r²SCAN with HSE06 band edges gives Cu on a CdS(0001) substrate (remark: this method failed a lab check: a barrier's change between two contacts on one III–V crystal; this method failed a lab check: a barrier's change between two nitrides or other such compounds on Si or Ge) an electron barrier of 0.36 eV and a hole barrier of 1.80 eV. In experiments on Cu on CdS, the Schottky barrier for electrons is 0.5 eV (300 K).

r2SCAN meta-GGA gives ZnHfRuO6 in P21/c a volume of 11 Å³ per atom.